{"compound": "monoclinic yttrium oxytungstate", "system": "(013)-oriented surface, terminated by a half-occupied layer of O, with O beneath, from the bulk band edges", "method": "DFT-HSE06", "surface ionization potential (IP) [eV]": 7.8}